Calculated properties

Crystal & Symmetry & Functional & Result \\
\hline
B4P3N & P63mc, No. 186 & PBEsol & volume of the conventional unit cell 160.4 Å³; number of formula units Z 2 \\
Ba4SbTe2I & I4/mmm & PBEsol & volume of the conventional unit cell 677.2 Å³; number of formula units Z 2 \\
ordered CsI0.5Br0.5 & P4/mmm, No. 123 & MS2 & volume of the conventional unit cell (4 atoms) 181.3 Å³ \\
EuHF & Pnma & r²SCAN & volume of the conventional unit cell 177.2 Å³; number of atoms in the cell 12; volume per atom 14.77 Å³ \\
SrZn2Al2 & P4/mmm, No. 123 & optPBE-vdW & volume of the conventional unit cell 105.4 Å³; number of atoms in the cell 5 \\
RuCuAl6 & Fm-3m & LDA & volume of the conventional unit cell (32 atoms) 444.3 Å³; volume per atom 13.88 Å³ \\
SnSi4O9 & C2, No. 5 & r2SCAN+rVV10 & volume of the conventional unit cell 309.4 Å³; number of formula units Z 2 \\
Cu2GeTe4 & I-42m, No. 121 & r2SCAN+rVV10 & volume of the conventional unit cell 382.1 Å³; number of atoms in the cell 14 \\
AgZn3InO5 & P1 & PBEsol & volume of the conventional unit cell 265.4 Å³; number of formula units Z 2; volume per atom 13.27 Å³ \\
Mg2SiO4 (magnesium orthosilicate) & P-3m1, No. 164 & r²SCAN & volume of the conventional unit cell (Z = 2) 145.9 Å³ \\
NaCl-type gadolinium monosulfide & - & SevenNet-0 (machine-learned potential) & volume of the conventional unit cell 176.0 Å³; number of formula units Z 4 \\
InTe (indium monotelluride) & Fm-3m, No. 225 & PBE+D3(BJ) & volume of the conventional unit cell 236.6 Å³; number of formula units Z 4; volume per atom 29.57 Å³ \\